## Mo2Al3 [I4/mmm]
DFT-LDA results
volume: 14.8 Å3/atom

## LiNbIrIn [F-43m]
PET-OMAD-S (machine-learned potential) results
formation energy per atom: -0.38 eV/atom

## SbH3C2O4F6 [Cc]
r2SCAN+rVV10 results
formation energy per atom: -1.71 eV/atom

## NbNiRhIr [Pmmm]
r2SCAN meta-GGA results
plasma frequency: 4.29 eV
Fermi-surface rms average of vF: 5.14 ×10⁵ m/s
ρ·λ: 15.0 ×10⁻¹⁶ Ω m²
minimum plasma frequency: 3.85 eV
maximum plasma energy ħω_p: 4.63 eV
product of bulk resistivity and mean free path (ρ0λ) along the optimal axis: 13.3 ×10⁻¹⁶ Ω m²

## Sr2MgAu4Ge3 [P-4m2]
r2SCAN meta-GGA results
Au 5d electron count per atom (filled states): 9.7
Au 5d-band center vs. EF (occupied states): -5.08 eV
Ge 4s electron count per atom (filled states): 1.7
Ge 4s-band center vs. EF (occupied states): -8.61 eV
Ge 4p electron count per atom (filled states): 3.5
Ge 4p-band center vs. EF (occupied states): -3.08 eV

## CuMnSeS [R3m]
r2SCAN meta-GGA results
copper electric field gradient (Vzz): -2.56 ×10²¹ V/m²
asymmetry parameter of the electric field gradient at Cu: 0.21
Cu quadrupolar coupling magnitude: 13.6 MHz
highest NQR transition frequency for Cu: 6.86 MHz
manganese electric field gradient (Vzz): 1.56 ×10²¹ V/m²
asymmetry parameter of the electric field gradient at Mn: 0.18

## double perovskite Ca2InNbO6, at 300 K
r2SCAN meta-GGA results
size of cubic forces relative to harmonic forces in per cent for classical thermal motion: 16
percentage of the inverse lifetime of heat-carrying phonons due to four-phonon collisions: 11
tunnelling contribution as a percentage of thermal conductivity: 13

## ScZnBi [I4/mmm]
PET-MAD-S 1.6 (machine-learned potential) results
formation energy per atom: -0.41 eV/atom

## MnInSn [I4mm]
GGA-PBEsol results
formation energy per atom: 0.23 eV/atom

## Fm-3m GeTe(100) on Pm-3m BaSnO3(100), fit 3
r2SCAN+rVV10 with HSE06 band edges results
valence band offset (GeTe relative to BaSnO3): 3.01 eV
conduction band offset (GeTe relative to BaSnO3): 0.712 eV

## Sc6Pt5Ga [P2/m]
r2SCAN meta-GGA results
Sc-3d N(EF) per eV per Sc atom: 0.56
Pt-5d N(EF) per eV per Pt atom: 0.23
Ga-4s N(EF) per eV per Ga atom: 0.041
Ga-4p N(EF) per eV per Ga atom: 0.50

## Sn2Te [Cmcm]
optB86b-vdW results
volume: 36.3 Å3/atom

## Zn3In4 [P6/mmm]
r2SCAN meta-GGA results
absorptive part ε2 of the interband dielectric function averaged from 800 to 2500 nm: 87

## ScMg2Bi [P4/mmm]
r2SCAN meta-GGA results
reflectance (λ = 450 nm): 48 %
reflectance (λ = 550 nm): 54 %
reflectance (λ = 633 nm): 51 %
reflectance (λ = 650 nm): 52 %

## GeAsP [P1]
r2SCAN+rVV10 results
E_hull: 132 meV per atom
cohesion energy: 3.46 eV/atom
density: 4.05 g cm⁻³

## CaMnIn4Se8 [R3m]
r2SCAN+rVV10 results
volume: 26.8 Å3/atom